Computed values

Compound; Space group; Case; Theory; Remark; Result
Mg5Pt6Sb (magnesium platinum antimonide); Immm, orthorhombic; -; r²SCAN; -; "hyperbolic bandwidth 0.00 eV; average imaginary part of the interband relative permittivity (800–2500 nm) 42"
HgZn2Te3; Cc; interstitial Zn; r²SCAN+rVV10 with HSE06 band edges; further charges may be stable; "E(+1/0) - E_VBM 1.38 eV; E_CBM - E(+1/0) 0.06 eV"
CrAsSe4; C2/m, monoclinic; spins parallel; HSE; -; magnetization M 0.35 μB/atom
rock-salt BaTe; Fm-3m; -1.5% biaxial strain in the (001) plane; GGA-PBEsol; without LO-TO splitting; highest-frequency Γ mode without LO–TO splitting 107 cm-1
silver gallium ditelluride; P-4m2, tetragonal; -; r²SCAN + SOC; The undoped crystal's own electrons and holes change the coefficient by 10 μV/K or more up to 10¹⁹ per cm³ at 300 K, up to 10¹⁹ at 600 K and up to 10²⁰ at 900 K, and the second set's often at heavier doping and lower temperature too. Those values, of which some even have their sign reversed, hang on the gap, and on giving electrons and holes the same relaxation time. r2SCAN usually makes a gap too narrow. HSE06 gives these bands a gap of 0.31 eV; "intrinsic σ/τ along the a axis at 300 K 0.43 ×10¹⁸ per Ω m s; intrinsic σ/τ along the a axis at 600 K 1.7 ×10¹⁸ per Ω m s; intrinsic σ/τ along the a axis at 900 K 4.2 ×10¹⁸ per Ω m s; intrinsic electrical conductivity in the c direction divided by the relaxation time at 300 K 0.24 ×10¹⁸ per Ω m s; intrinsic electrical conductivity in the c direction divided by the relaxation time at 600 K 1.2 ×10¹⁸ per Ω m s; intrinsic electrical conductivity in the c direction divided by the relaxation time at 900 K 3.1 ×10¹⁸ per Ω m s"
MnInF5 (manganese indium fluoride); Immm, orthorhombic; -; r²SCAN+U; -; calculated density 4.05 g/cm^3
ordered ZnTe0.5Se0.5; I-42d, tetragonal; F dopant on a Se site (FSe); HSE; -; "E(+1/−1) - E_VBM 1.57 eV; E_CBM - E(+1/−1) 0.71 eV"
IrRuInBa3O9; P63mc, hexagonal; -; r²SCAN; -; "1D u_rms(Ba) at 0 K 0.037 angstrom; 1D u_rms(In) at 0 K 0.030 angstrom; 1D u_rms(Ru) at 0 K 0.030 angstrom; 1D u_rms(Ir) at 0 K 0.026 angstrom; 1D u_rms(O) at 0 K 0.063 angstrom"
Rb-Au-In compound RbAu2In2; C2/m, monoclinic; -; r²SCAN; -; "Au 5d projected DOS at the Fermi level (states/eV per Au atom) 0.064; In 5s projected DOS at the Fermi level (states/eV per In atom) 0.11; In 5p projected DOS at the Fermi level (states/eV per In atom) 0.53"
TiNbCo4; R3m; -; PET-OMat-S (machine-learned potential); -; bulk modulus B 195 GPa
Nb3W; Pm-3n; +1.12% shear strain between [001] and [110]; r²SCAN; -; lowest Γ-point phonon frequency excluding acoustic modes (imaginary reported as negative) 95.84 cm-1
Rb2PrCl5 (rubidium praseodymium chloride); Pnma, orthorhombic; -; r²SCAN+rVV10; 4f levels left out; "band-gap shift per unit pressure -45.2 meV/GPa; theoretical V(dE_g/dV) 0.94 eV; theoretical direct-gap volume deformation potential a_V 1.03 eV; bulk modulus −V(∂P/∂V) 20.9 GPa"
La-Ir-Sn compound La6Ir3Sn; P21/m, monoclinic; -; r²SCAN; -; "average Bader charge of La 1.29 e; average Bader charge of Ir -2.01 e; average Bader charge of Sn -1.71 e"
BaCoSe2O8; R-3, rhombohedral; -; r²SCAN+U; -; "energy above the ground-state hull 23 meV/atom; calculated density 4.85 g/cm^3"
K2U3SnS8 (potassium uranium tin sulfide); R3m, rhombohedral; -; r²SCAN+rVV10 shifted to the HSE06 gap; -; "theoretical onset energy in excess of the band gap E_g 0.14 eV; direct absorption onset at α = 10 μm⁻¹ 2.36 eV; coefficient of direct absorption for 589 nm light 0.00 per μm; ideal solar conversion efficiency of a 0.5 micron thick PV cell without phonon-assisted absorption 15.4 %"
W-Pt-Cu compound WPt2Cu; P4/mmm, tetragonal; +1.5% biaxial strain in the (100) plane; DFT-LDA; -; lowest Γ-point phonon frequency excluding acoustic modes (imaginary reported as negative) 95.36 cm-1